DFT results

bromine(V) fluoride (space group #36) | rVV10 (remark: doubtful: it relaxed to a cell whose proportions differ from the given one's by over 8%) | cell volume (24 atoms): 358.6 Å³
TaW4 (space group I4/m) | HISS | cell volume: 160.8 Å³ | number of atoms in the cell: 10
magnesium bromate (space group #14) | r2SCAN | cell volume (Z = 2): 264.2 Å³ | volume per atom: 14.68 Å³
C15H15NO5 (space group P-1) | r²SCAN+rVV10 | cell volume (Z = 2): 621.4 Å³ | volume per atom: 8.630 Å³
CaCo2GeC (space group #63) | r2SCAN | cell volume: 271.0 Å³ | number of atoms in the cell: 20
Ca3ZnO4 (space group #123) | r²SCAN+rVV10 | cell volume (Z = 1): 101.6 Å³
WRu3O8 (space group #10) | PBEsol | cell volume (12 atoms): 127.0 Å³
SrAl2P2 (space group #194) | PET-OMAD-S (machine-learned potential) | cell volume (Z = 2): 223.0 Å³
CSi3 (space group #10) | PET-OMAD-S (machine-learned potential) | cell volume: 118.8 Å³ | number of formula units Z: 2
Ba2CdB2O6 (space group #12) | BEEF-vdW | cell volume (Z = 2): 314.8 Å³
BaGa2As2O7 (space group #148) | r²SCAN+rVV10 | cell volume (hexagonal axes, 36 atoms): 613.8 Å³
CoPdGe (space group #129) | SevenNet-0 (machine-learned potential) | cell volume: 82.20 Å³ | number of atoms in the cell: 6
silicon(IV) selenide (space group #154) | PET-OMAD-S (machine-learned potential) | cell volume (Z = 3): 222.3 Å³
BaAg2Si2 (space group I4/mmm) | HSE06 | cell volume: 218.4 Å³ | number of atoms in the cell: 10
Pb2MgMn2Se3Br4 (space group #12) | r²SCAN+U+rVV10 | cell volume (Z = 2): 622.8 Å³ | volume per atom: 25.95 Å³
NaCu2O4 (space group P2/c) | r2SCAN | cell volume (Z = 2): 166.3 Å³
A15 Nb3Au | WC | cell volume: 140.0 Å³ | number of formula units Z: 2
Fe4Co4SiGe3 (space group #6) | PBEsol | cell volume: 134.6 Å³ | number of formula units Z: 1 | volume per atom: 11.21 Å³
CsK2ScP2O8 (space group #164) | vdW-DF2 | cell volume: 217.0 Å³ | number of atoms in the cell: 14
lithium zinc orthogermanate (space group #7) | HSE06 | cell volume (Z = 2): 173.9 Å³
CuCrO(AsO4) (space group #62) | r2SCAN | cell volume (32 atoms): 361.9 Å³
Ag2CdSiTe4 (space group #82) | PBEsol | cell volume (16 atoms): 488.9 Å³
TaSnSe4 (space group #10) | optB88-vdW | cell volume: 156.6 Å³ | number of formula units Z: 1
La3YS4 (space group #221) | PET-OMAD-S (machine-learned potential) | cell volume (Z = 1): 187.6 Å³